First-principles data

| Compound | Symmetry | Theory | Remark | Total magnetic moment [μB/formula unit] |
|---|---|---|---|---|
| Co2Rh | Pnma, no. 62 | PBEsol | - | 4.06 |
| LiNi3Fe3O8 | R-3m, no. 166 | r2SCAN | - | 3.0 |
| Cu3Si2O7 | P-3m1, no. 164 | r²SCAN+U | - | 0.00 |
| LiGa2SbO6 | Pmn2_1, no. 31 | r2SCAN | - | 0.00 |
| cubic pyrochlore cadmium pyroniobate | - | r2SCAN | - | 0.00 |
| K3CuO | Pm-3m | r²SCAN+rVV10 | - | 0.00 |
| CsVTe2 | C2/c, no. 15 | r2SCAN | - | 2.0 |
| A15 Nb3Al | Pm-3n | r2SCAN | - | 0.00 |
| MS2-lithium monoboride | P6_3/mmc, no. 194 | r²SCAN+rVV10 | - | 0.00 |
| TiGeSe | P4/nmm, no. 129 | r2SCAN | - | 0.00 |
| Sr2Al2S5 | Cmcm, no. 63 | HSE06 | - | 0.00 |
| NiCdZn2O4 | Amm2, no. 38 | PBE | another spin order may be lower | 2.03 |
| ScRh3O6 | C2/m, no. 12 | r2SCAN | - | 0.00 |
| MgCdSi | Pm | r2SCAN | - | 0.00 |
| Zr8Fe2Al9 | P-6m2, no. 187 | r2SCAN | - | 0.00 |
| Ni5O8 | F-43m, no. 216 | MVS | - | 0.00 |